Simulation summary

Y$_{2}$FeIrO$_{7}$ (space group Imma) / HSE / calculated minimum direct energy gap: 0.66 eV
Ti2CuGe (space group P4/mmm), +0.5% biaxial strain in the (001) plane / r²SCAN / volume per atom: 15 Å3/atom
La3Ag6In5 (space group Immm) / r²SCAN / interband part of Im ε(ω) at a photon energy of 0.5 eV: 61 / interband part of Im ε(ω) at a photon energy of 0.75 eV: 46 / interband part of Im ε(ω) at a photon energy of 1 eV: 34 / interband part of Im ε(ω) at a photon energy of 1.25 eV: 26 / interband part of Im ε(ω) at a photon energy of 1.5 eV: 24 / interband part of Im ε(ω) at a photon energy of 2 eV: 18
Ba6Ga2O (space group P21/c) / Boltzmann equation in r2SCAN / coherence fraction κ$_{C}$/(κ$_{P}$ + κ$_{C}$) at 300 K from r2SCAN BTE calculations: 18.15 % / average frequency-normalised phonon broadening at 300 K at the r2SCAN level: 5.3 %
TaNbIr$_{6}$ (space group P4/mmm) / r²SCAN / interband part of Im ε(ω) at a photon energy of 0.5 eV: 6.2 / interband part of Im ε(ω) at a photon energy of 0.75 eV: 20 / interband part of Im ε(ω) at a photon energy of 1 eV: 31 / interband part of Im ε(ω) at a photon energy of 1.25 eV: 36 / interband part of Im ε(ω) at a photon energy of 1.5 eV: 24 / interband part of Im ε(ω) at a photon energy of 2 eV: 37
AgZnInSe3 (space group Cm) / HSE06 + SOC / undoped Seebeck coefficient at 600 K in the density-of-states scattering model: -752 uV/K / undoped Seebeck coefficient at 900 K in the density-of-states scattering model: -494 uV/K
Mn$_{x}$Co$_{1-x}$Pt$_{3}$ (x = 0.25) (space group Pm$\bar{3}$m), random-alloy phase / r²SCAN / average Mn–Pt nearest-neighbor distance: 2.76 Å / average Co–Pt nearest-neighbor distance: 2.74 Å
β-TiBr3 (space group P63/mcm), at 300 K / r2SCAN+U+rVV10 / median group velocity v$_{g}$ of the heat carriers in the direction of maximum thermal conductivity: 2.5 km/s / median heat-carrier lifetime in the most thermally conductive direction: 7.3 ps
Ti6C5 (space group C2/m), (110) surface, 8.7 Å film / DFT-LDA (remark: doubtful: it includes the strain energy of another functional's geometry) / surface formation energy: 3.1 J/m^2
BI3 (space group P63/m), at 8 GPa / TASK / CBM effective mass: 0.80 m_e
Ge2Sn2S3Se (space group R3m) / GGA-PBEsol / frequency of the lowest Γ-point optical mode (negative values denote imaginary frequencies): 34.75 1/cm
CsBeAs (space group P$\bar{6}$m2) / GGA-PBEsol / frequency of the lowest Γ-point optical mode (negative values denote imaginary frequencies): 70.11 1/cm
LaMg2NbN4 (space group Pmn21), Ca on La's site / r2SCAN with HSE06 band edges (remark: further charges may be stable) / number of unpaired electrons per defect of charge 0: 1 / number of unpaired electrons per defect of charge -1: 0.00
famatinite-type In$_{3}$GaAs$_{4}$, neutral point defect V$_\text{Ga}$, vs. pure elements, 32 atoms/cell / GGA-PBEsol / E$_{f}$: 3.1 eV
amorphous Si$_{45}$N$_{39}$C$_{16}$ (2.666 g/cc) / r2SCAN+rVV10 (remark: a learned potential made the glass) / Cahill-Pohl lower limit to the thermal conductivity at 300 K: 1.5 W/(m K) / glass-limit thermal conductivity from Cahill's formula for T ≫ Θ$_{D}$: 2.2 W/(m K) / longitudinal elastic wave speed: 9.66 km/s / transverse sound speed c$_{T}$: 5.96 km/s
half-Heusler MnAuSn / r²SCAN / average Mn vibrational frequency ω$_{av}$: 148 1/cm / average Au vibrational frequency ω$_{av}$: 96 1/cm / average Sn vibrational frequency ω$_{av}$: 125 1/cm